## tetragonal Hg4Na2K [I4/mmm, No. 139]
DFT-r2SCAN results
E above hull: 0.0 meV atom⁻¹
E_coh: 0.98 eV per atom
DOS(EF): 0.37 per eV per atom
unenhanced Sommerfeld coefficient γ: 6.02 mJ/(mol K²)
ρ: 7.53 g/cm^3
formation energy E_f calculated with spin–orbit coupling (SOC): -0.300 eV per atom